First-principles data

formula	space group	method	result
ZnInSn2	P4/mmm	r2SCAN	magnitude of e²qQ/h at the In site 13.7 MHz; highest-frequency In NQR line 2.28 MHz; Sn-site V_zz -2.13 ×10²¹ V/m²; EFG asymmetry parameter η at the Sn site 0.00
Sc5GaTe4	I4/m	r2SCAN	DOS at the Fermi level (SOC included) 0.45 per eV per atom